La$_{2}$Hf$_{2}$O$_{7}$ (P2$_{1}$/c, #14) / DFT-r2SCAN / particle elongation (Gibbs–Wulff construction): 1.01 / particle flatness (Wulff model): 1.155 / percentage of total facet area from the dominant form in the equilibrium morphology: 32 % / area-averaged γ of the equilibrium crystal shape (ECS): 0.90 J/m^2 / energy of formation of a 5 nm nanocrystal: -3.558 eV/atom / Wulff crystal sphericity: 0.92
Eu5Ru2O12 (C2/m) / DFT-r2SCAN / particle elongation (Gibbs–Wulff construction): 1.17 / particle flatness (Wulff model): 1.1 / percentage of total facet area from the dominant form in the equilibrium morphology: 43 % / area-averaged γ of the equilibrium crystal shape (ECS): 1.078 J/m^2 / energy of formation of a 5 nm nanocrystal: -2.412 eV/atom / Wulff crystal sphericity: 0.90
Chevrel-phase Mo$_{3}$S$_{4}$ / DFT-r2SCAN / particle elongation (Gibbs–Wulff construction): 1.01 / particle flatness (Wulff model): 1 / percentage of total facet area from the dominant form in the equilibrium morphology: 73 % / area-averaged γ of the equilibrium crystal shape (ECS): 0.47 J/m^2 / energy of formation of a 5 nm nanocrystal: -0.710 eV/atom / Wulff crystal sphericity: 0.88
BaAu$_{2}$Se$_{2}$ (I4$_{1}$/amd, #141) / DFT-r2SCAN (remark: with most of the surface rearranged) / particle elongation (Gibbs–Wulff construction): 1 / particle flatness (Wulff model): 1.16 / percentage of total facet area from the dominant form in the equilibrium morphology: 53 % / area-averaged γ of the equilibrium crystal shape (ECS): 0.37 J/m^2 / energy of formation of a 5 nm nanocrystal: -0.927 eV/atom / Wulff crystal sphericity: 0.93
Y3In (P63/mmc) / DFT-r2SCAN / particle elongation (Gibbs–Wulff construction): 1.02 / particle flatness (Wulff model): 1 / area-averaged γ of the equilibrium crystal shape (ECS): 1.011 J/m^2 / energy of formation of a 5 nm nanocrystal: -0.119 eV/atom / Wulff crystal sphericity: 0.95
MgNiO$_{2}$ (P4/mmm, #123) / DFT-r2SCAN / particle elongation (Gibbs–Wulff construction): 1.04 / particle flatness (Wulff model): 1 / percentage of total facet area from the dominant form in the equilibrium morphology: 67 % / area-averaged γ of the equilibrium crystal shape (ECS): 1.13 J/m^2 / energy of formation of a 5 nm nanocrystal: -1.996 eV/atom / Wulff crystal sphericity: 0.81
LaAsTe (Pnma, #62) / r²SCAN+rVV10 / particle elongation (Gibbs–Wulff construction): 1.09 / particle flatness (Wulff model): 1.07 / percentage of total facet area from the dominant form in the equilibrium morphology: 24 % / area-averaged γ of the equilibrium crystal shape (ECS): 0.85 J/m^2 / energy of formation of a 5 nm nanocrystal: -1.334 eV/atom / Wulff crystal sphericity: 0.959
Hf4GeC2 (Cmcm) / DFT-r2SCAN / particle elongation (Gibbs–Wulff construction): 1.11 / particle flatness (Wulff model): 1.03 / percentage of total facet area from the dominant form in the equilibrium morphology: 54 % / area-averaged γ of the equilibrium crystal shape (ECS): 1.994 J/m^2 / energy of formation of a 5 nm nanocrystal: -0.634 eV/atom / Wulff crystal sphericity: 0.89
Cr2SiO4 (Fddd) / DFT-r2SCAN / particle elongation (Gibbs–Wulff construction): 1.08 / particle flatness (Wulff model): 1.36 / percentage of total facet area from the dominant form in the equilibrium morphology: 77 % / area-averaged γ of the equilibrium crystal shape (ECS): 0.90 J/m^2 / energy of formation of a 5 nm nanocrystal: -2.259 eV/atom / Wulff crystal sphericity: 0.88